At the r2SCAN with HSE06 band edges level, P on the S site (P_{S}) in CdGa4P4S (R3m) (in the growth that favours it most) shows an E_f(q = +1, EF = E_VBM) of 1.65 eV, an E_f(q = 0, EF = E_VBM) of 1.31 eV and an E_f(q = -1, EF = E_VBM) of 1.37 eV.
According to r2SCAN with HSE06 band edges, interstitial H (H_{i}) in AgCu2SbS4 (I-42m) (in the growth that favours it most) (remark: further charges may be stable) has an E_f(q = +1, EF = E_VBM) of 0.83 eV, an E_f(q = 0, EF = E_VBM) of 1.41 eV and an E_f(q = -1, EF = E_VBM) of 1.89 eV.
According to r2SCAN with HSE06 band edges, the Ti vacancy (V_{Ti}) in MgTiIrAl (F-43m) (in the growth that favours it most) (remark: further charges may be stable) has an E_f(q = -4, EF = E_VBM) of 2.44 eV.
According to r2SCAN with HSE06 band edges, Be on B's site in CaSn(BO3)2 (R-3) (in the growth that favours it most) has an E_f(q = +2, EF = E_VBM) of 1.05 eV, an E_f(q = 0, EF = E_VBM) of 2.00 eV and an E_f(q = -1, EF = E_VBM) of 3.95 eV.
At the r2SCAN with HSE06 band edges level, Zn on the Mg site (Zn_{Mg}) in Mg2HgZnS4 (I-42m) (in the growth that favours it most) (remark: further charges may be stable) shows an E_f(q = +2, EF = E_VBM) of -0.22 eV and an E_f(q = 0, EF = E_VBM) of 0.02 eV.
According to r2SCAN+rVV10 with HSE06 band edges, the Ti vacancy (V_{Ti}) in ordered Zr0.5Ti0.5S2 (C2/m) (in the growth that favours it most) (remark: further charges may be stable) has an E_f(q = +2, EF = E_VBM) of 1.93 eV, an E_f(q = 0, EF = E_VBM) of 2.74 eV, an E_f(q = -1, EF = E_VBM) of 4.04 eV, an E_f(q = -2, EF = E_VBM) of 4.10 eV and an E_f(q = -4, EF = E_VBM) of 5.65 eV.
At the r2SCAN with HSE06 band edges level, vanadium on the Ta site in wolframite-type GaTaO4 (in the growth that favours it most) (remark: further charges may be stable) shows an E_f(q = -1, EF = E_VBM) of 3.76 eV.
At the r2SCAN with HSE06 band edges level, N on the O site (N_{O}) in La3YO6 (R-3) (site 18f at 0.03 0.21 0.41, in the growth that favours it most) shows an E_f(q = +2, EF = E_VBM) of -1.24 eV, an E_f(q = +1, EF = E_VBM) of 0.52 eV, an E_f(q = 0, EF = E_VBM) of 1.91 eV and an E_f(q = -1, EF = E_VBM) of 4.18 eV.
At the r2SCAN with HSE06 band edges level, N on the O site (N_{O}) in PrInO3 perovskite (site 8d at 0.2 0.56 0.69, in the growth that favours it most) (remark: further charges may be stable) shows an E_f(q = +3, EF = E_VBM) of -0.64 eV, an E_f(q = +1, EF = E_VBM) of 1.69 eV, an E_f(q = 0, EF = E_VBM) of 2.93 eV and an E_f(q = -1, EF = E_VBM) of 4.88 eV.
At the r2SCAN with HSE06 band edges level, O vacancy in AuSbO3 (C2/m) (site 4i at 0.45 0 0.68, in equilibrium with the phases into which the crystal would decompose) (remark: The perfect crystal gains by a distortion that a defect or a carrier set off in another calculation, so it is probably unstable at 0 K, and these numbers are for the undistorted form) shows an E_f(q = 0, EF = E_VBM) of 2.82 eV and an E_f(q = -1, EF = E_VBM) of 3.61 eV.
At the r2SCAN+rVV10 with HSE06 band edges level, interstitial H in BaGa2Se4 (Cccm) (in the growth that favours it most) shows an E_f(q = +1, EF = E_VBM) of 0.42 eV and an E_f(q = -1, EF = E_VBM) of 4.25 eV.
According to r2SCAN with HSE06 band edges, Zn on Ti's site in Zn2Ti3O8 (P4332) (in the growth that favours it most) has an E_f(q = -1, EF = E_VBM) of 4.63 eV and an E_f(q = -2, EF = E_VBM) of 6.26 eV.
According to r2SCAN with HSE06 band edges, Bi vacancy in Ba2Bi2O5 (P21/c) (in the growth that favours it most) has an E_f(q = -3, EF = E_VBM) of 6.50 eV.
According to r2SCAN with HSE06 band edges, N on the S site (N_{S}) in 6H-ZnS (site 2b at 1/3 2/3 0.29, in the growth that favours it most) (remark: further charges may be stable) has an E_f(q = -1, EF = E_VBM) of 3.16 eV.
According to r2SCAN+rVV10 with HSE06 band edges, N on the Te site (N_{Te}) in AgCuAl2Te4 (I-4) (in the growth that favours it most) has an E_f(q = 0, EF = E_VBM) of 3.35 eV and an E_f(q = -1, EF = E_VBM) of 3.43 eV.
According to r2SCAN with HSE06 band edges, Cl on O's site in Dy2O3 (P-3m1) (site 1a at 0 0 0, in the growth that favours it most) has an E_f(q = +1, EF = E_VBM) of -2.73 eV.